## La5PSb4 (No. 139)
r²SCAN+rVV10 results
E above hull: 38 meV per atom
cohesive energy (E_coh): 5.13 eV atom⁻¹
density of states at the Fermi level: 0.08 per eV per atom
bare Sommerfeld coefficient: 1.8 mJ/(mol K²)
theoretical density: 6.02 g/cm³
formation energy per atom including spin-orbit coupling: -1.547 eV atom⁻¹

## Mg3O6Se (No. 148)
r2SCAN results
vibrational entropy at 50 K: 3 J/(mol K)
vibrational entropy at 100 K: 20 J/(mol K)
vibrational entropy at 200 K: 78 J/(mol K)
vibrational entropy at 298 K: 139 J/(mol K)
vibrational entropy at 600 K: 282 J/(mol K)
vibrational entropy at 1000 K: 402 J/(mol K)

## FeIr2Ni (No. 123)
r2SCAN results
E above hull: 18 meV per atom
cohesive energy (E_coh): 5.99 eV atom⁻¹
density of states at the Fermi level: 0.72 per eV per atom
bare Sommerfeld coefficient: 6.76 mJ/(mol K²)
theoretical density: 16.15 g/cm³
formation energy per atom including spin-orbit coupling: -0.107 eV atom⁻¹

## O7TiV2 (No. 1)
r²SCAN+U, harmonic results
r2SCAN+U top-to-bottom frequency ratio of the first phonon gap (1 if gapless): 1
zero-point vibrational energy (ZPVE) calculated with r2SCAN+U: 74.8 meV per atom
S_vib (298 K, r2SCAN+U): 181 J/(mol K)

## Gd2O4Sr (No. 62)
harmonic phonons in HSE06 (as a correction to r²SCAN's, with PBEsol's Born charges) results
vibrational entropy at 298 K (HSE06): 179.9 J/(mol K)
HSE06 harmonic constant-volume heat capacity CV at 298 K: 149.1 J/(mol K)
HSE06 ratio of the top to the bottom of the first phonon gap (1 if gapless): 1.1
highest Γ-point phonon frequency without LO-TO splitting (HSE06): 608 cm⁻¹
frequency of the most unstable phonon mode in HSE06 (negative, or 0 if all modes are stable): 0 cm⁻¹
lowest HSE06 optical phonon frequency at Γ (negative if imaginary): 47 cm⁻¹

## Cu5GaPd6 (No. 65)
r2SCAN results
E above hull: 0.0 meV per atom
cohesive energy (E_coh): 4.19 eV atom⁻¹
density of states at the Fermi level: 0.23 per eV per atom
bare Sommerfeld coefficient: 6.6 mJ/(mol K²)
theoretical density: 10.64 g/cm³

## cristobalite-like GeSe2 (I-42d)
r²SCAN+rVV10 results
vibrational entropy at 50 K: 18.9 J/(mol K)
vibrational entropy at 100 K: 45.6 J/(mol K)
vibrational entropy at 200 K: 85.5 J/(mol K)
vibrational entropy at 298 K: 112.8 J/(mol K)
vibrational entropy at 600 K: 163.2 J/(mol K)
vibrational entropy at 1000 K: 201.0 J/(mol K)
measured: GeSe2 (phase not stated): standard entropy 112.5 J/(mol K) (298 K)

## Co3ErGa2 (No. 191)
r2SCAN results
E above hull: 34 meV per atom
density of states at the Fermi level: 0.54 per eV per atom
bare Sommerfeld coefficient: 7.62 mJ/(mol K²)
theoretical density: 9.20 g/cm³
total magnetization excluding 4f moments: 0.00 μB per formula unit

## VP4 (C2/c), +1.5% biaxial strain in the (100) plane, other dimensions held
PBEsol+DMFT results
Sommerfeld coefficient: 10.395 mJ/(mol K²)

## InO5V2 (No. 63)
r2SCAN results
E above hull: 59 meV per atom
cohesive energy (E_coh): 5.60 eV atom⁻¹
density of states at the Fermi level: 0.20 per eV per atom
bare Sommerfeld coefficient: 3.84 mJ/(mol K²)
theoretical density: 5.10 g/cm³

## wurtzite SeZn, external pressure of 2 GPa
PBEsol results
standard entropy at 298.15 K: 71.80 J/(mol K)
measured: SeZn (cubic, F-43m) at ambient pressure: standard entropy 71.1 J/(mol K) (298 K)

## Cu6Si2Zr (No. 123)
r2SCAN results
E above hull: 44 meV per atom
cohesive energy (E_coh): 4.52 eV atom⁻¹
density of states at the Fermi level: 0.35 per eV per atom
bare Sommerfeld coefficient: 7.38 mJ/(mol K²)
theoretical density: 7.48 g/cm³

## Cu3Sn with Ni on 9 of 30 Cu sites
r2SCAN results
(V_compound − V_elements)/V_elements: -11.7 %
formation energy relative to the pure elements: -0.0544 eV/atom
E(compound) − E(competing phases): 0.070 eV/atom

## IrPdPt2 (No. 123), same cell size and shape as CoPt2Pd
PBEsol+DMFT results
Sommerfeld coefficient: 16.548 mJ/(mol K²)

## Ga2O4Pb (No. 40)
r2SCAN results
vibrational entropy at 50 K: 22.4 J/(mol K)
vibrational entropy at 100 K: 58.1 J/(mol K)
vibrational entropy at 200 K: 121.1 J/(mol K)
vibrational entropy at 298 K: 170.8 J/(mol K)
vibrational entropy at 600 K: 275.8 J/(mol K)
vibrational entropy at 1000 K: 361.2 J/(mol K)

## Pd14ScV (No. 123)
r2SCAN results
E above hull: 25 meV per atom
cohesive energy (E_coh): 4.43 eV atom⁻¹
density of states at the Fermi level: 1.04 per eV per atom
bare Sommerfeld coefficient: 39.0 mJ/(mol K²)
theoretical density: 10.97 g/cm³

## Ge8Mn11 (No. 62)
r2SCAN results
E above hull: 27 meV per atom
cohesive energy (E_coh): 3.66 eV atom⁻¹
density of states at the Fermi level: 0.45 per eV per atom
bare Sommerfeld coefficient: 19.9 mJ/(mol K²)
theoretical density: 7.35 g/cm³
measured: density 7.39 g/cm³ (orthorhombic, X-ray)

## O3Te (No. 12)
r²SCAN+rVV10 results
vibrational entropy at 100 K: 18.0 J/(mol K)
vibrational entropy at 200 K: 43.2 J/(mol K)
vibrational entropy at 298 K: 67.6 J/(mol K)
vibrational entropy at 600 K: 124.0 J/(mol K)
vibrational entropy at 1000 K: 171.6 J/(mol K)
measured: O3Te (R-3c): standard entropy 63.48 J/(mol K) (298 K)

## Fe14IrRh (No. 123)
r2SCAN results
E above hull: 5 meV per atom
cohesive energy (E_coh): 4.95 eV atom⁻¹
density of states at the Fermi level: 0.63 per eV per atom
bare Sommerfeld coefficient: 24.0 mJ/(mol K²)
theoretical density: 9.18 g/cm³
formation energy per atom including spin-orbit coupling: -0.084 eV atom⁻¹

## amorphous Co71P18Y11
r2SCAN results
remark: a learned potential made the glass
S_vib(300 K): 3.57 k_B per atom
ZPVE: 38.0 meV per atom

## MnO6Pd2 (No. 162)
r²SCAN+rVV10 results
isochoric molar heat capacity at 50 K: 15.3 J/(mol K)
isochoric molar heat capacity at 100 K: 43.2 J/(mol K)
isochoric molar heat capacity at 200 K: 110.7 J/(mol K)
isochoric molar heat capacity at 298 K: 156.6 J/(mol K)
isochoric molar heat capacity at 600 K: 203.4 J/(mol K)
isochoric molar heat capacity at 1000 K: 216.9 J/(mol K)

## CaIn2Te4 (No. 97)
r²SCAN+rVV10 results
vibrational entropy at 50 K: 70.0 J/(mol K)
vibrational entropy at 100 K: 154.7 J/(mol K)
vibrational entropy at 200 K: 263.9 J/(mol K)
vibrational entropy at 298 K: 331.1 J/(mol K)
vibrational entropy at 600 K: 451.5 J/(mol K)
vibrational entropy at 1000 K: 540.4 J/(mol K)

## BaS2Se (No. 113)
r²SCAN+rVV10 results
vibrational entropy at 50 K: 19.2 J/(mol K)
vibrational entropy at 100 K: 54.4 J/(mol K)
vibrational entropy at 200 K: 107.6 J/(mol K)
vibrational entropy at 298 K: 143.6 J/(mol K)
vibrational entropy at 600 K: 210.8 J/(mol K)
vibrational entropy at 1000 K: 261.2 J/(mol K)

## Al4Ti5Y (No. 123), same cell size and shape as YSc5Al4
PBEsol+DMFT results
Sommerfeld coefficient: 83.89 mJ/(mol K²)

## CdI2-type S2Si (No. 164)
r²SCAN+rVV10, harmonic, at constant volume results
harmonic phonon specific heat Cph at 298 K using the r2SCAN functional: 61.8 J/(mol K)
measured: S2Si (Ibam): heat capacity 77.5 J/(mol K) (298 K)

## CoCuNi2 (No. 139), (1 0 0) facet, 3.5 Å thick layer
PBEsol+DMFT results
Sommerfeld coefficient: 88.16 mJ/(mol K²)

## CLa4Sn2 (No. 139)
r2SCAN results
E above hull: 45 meV per atom
cohesive energy (E_coh): 4.95 eV atom⁻¹
density of states at the Fermi level: 0.12 per eV per atom
bare Sommerfeld coefficient: 2.03 mJ/(mol K²)
theoretical density: 6.02 g/cm³
formation energy per atom including spin-orbit coupling: -0.692 eV atom⁻¹

## CaMgSi (No. 62)
r2SCAN results
isochoric molar heat capacity at 50 K: 11.7 J/(mol K)
isochoric molar heat capacity at 100 K: 39.0 J/(mol K)
isochoric molar heat capacity at 200 K: 62.1 J/(mol K)
isochoric molar heat capacity at 298 K: 68.7 J/(mol K)
isochoric molar heat capacity at 600 K: 73.2 J/(mol K)
isochoric molar heat capacity at 1000 K: 74.1 J/(mol K)

## HfCrAl (Imma)
r2SCAN results
E above hull: 47 meV per atom
cohesive energy (E_coh): 4.75 eV atom⁻¹
density of states at the Fermi level: 0.85 per eV per atom
bare Sommerfeld coefficient: 6.00 mJ/(mol K²)
theoretical density: 8.40 g/cm³
formation energy per atom including spin-orbit coupling: -0.271 eV atom⁻¹

## SSeSr2 (No. 166)
PET-OMAD-S (machine-learned potential) results
softest optical mode frequency at q = 0 (negative if unstable): 101.1 cm⁻¹
average linear thermal expansion coefficient at 300 K: 12.03 ppm/°C
in-plane (⊥ c) coefficient of linear thermal expansion at 300 K: 10.61 ppm/°C
linear thermal expansion coefficient parallel to the c axis at 300 K: 14.88 ppm/°C
mode-averaged Grüneisen parameter at T = 300 K: 1.243
Cp at 300 K: 97.28 J/(mol K)

## Cr14MnV (No. 65)
r2SCAN results
E above hull: 19 meV per atom
cohesive energy (E_coh): 3.55 eV atom⁻¹
density of states at the Fermi level: 0.17 per eV per atom
bare Sommerfeld coefficient: 6.6 mJ/(mol K²)
theoretical density: 6.64 g/cm³

## ZrTi3Ir4 (P4/mmm)
r2SCAN results
E above hull: 42 meV per atom
cohesive energy (E_coh): 6.97 eV atom⁻¹
density of states at the Fermi level: 0.50 per eV per atom
bare Sommerfeld coefficient: 9.52 mJ/(mol K²)
theoretical density: 13.33 g/cm³
formation energy per atom including spin-orbit coupling: -0.927 eV atom⁻¹